DFT results

r²SCAN run on tetragonal Ru2IrGa4 [I4/mmm] finished: N(EF) including spin-orbit coupling = 0.21 per eV per atom
r²SCAN run on Sr2IrAuC [P4/mmm] finished: N(EF) including spin-orbit coupling = 0.34 per eV per atom
r²SCAN run on MgAu5Al [P4/mmm] finished: N(EF) including spin-orbit coupling = 0.30 per eV per atom
r²SCAN run on PtAl6Si2 [P-62m] finished: N(EF) including spin-orbit coupling = 0.23 per eV per atom, cohesive energy with SOC = 4.24 eV per atom
r²SCAN run on tetragonal Ni9SnGe2 [P4/mmm] finished: N(EF) including spin-orbit coupling = 0.46 per eV per atom
r²SCAN run on tetragonal V4MoSn [P4/mmm] finished: N(EF) including spin-orbit coupling = 0.61 per eV per atom
r²SCAN run on tetragonal Au8Ge [I4/mmm] finished: N(EF) including spin-orbit coupling = 0.36 per eV per atom
r²SCAN run on ScPdPtIn [F-43m] finished: N(EF) including spin-orbit coupling = 0.46 per eV per atom
r²SCAN run on tetragonal FeCo2Pt [I-4m2] finished: N(EF) including spin-orbit coupling = 0.73 per eV per atom, cohesive energy with SOC = 4.89 eV per atom
r²SCAN run on Sm2Pt6P3 [I41/amd] finished: N(EF) including spin-orbit coupling = 0.47 per eV per atom
r²SCAN run on ZrCuAu2Zn2 [P-3m1] finished: N(EF) including spin-orbit coupling = 0.57 per eV per atom
r²SCAN run on Y11Sn10 [I4/mmm] finished: N(EF) including spin-orbit coupling = 0.59 per eV per atom
r²SCAN+rVV10 run on tetragonal LaSn2Sb [P4/mmm] finished: N(EF) including spin-orbit coupling = 0.56 per eV per atom
r²SCAN run on tetragonal Pd12PtAg3 [P4/mmm] finished: N(EF) including spin-orbit coupling = 1.07 per eV per atom
r²SCAN run on rhombohedral Ta4Nb3Ni6 [R-3m] finished: N(EF) including spin-orbit coupling = 1.05 per eV per atom, cohesive energy with SOC = 6.14 eV per atom
r²SCAN run on tetragonal RhPd9Pt2 [P4/mmm] finished: N(EF) including spin-orbit coupling = 1.46 per eV per atom